DFT results

Compound  Symmetry  Functional  Calculated band-gap energy [eV]
ZnMn3Fe8O16 (zinc manganese iron oxide)  R3m  HSE06  1.74
Sc-Ir-Hg compound Sc3Ir2Hg3  P-62m  HSE06  0.00